Crystal, Space group, Theory, Energy of formation [eV/atom]
LuSbO3, R3m, MACE-MPA-0 (machine-learned potential), -2.65
BaSr3Ca4Sb4, Amm2, PET-OMat-S (machine-learned potential), -0.91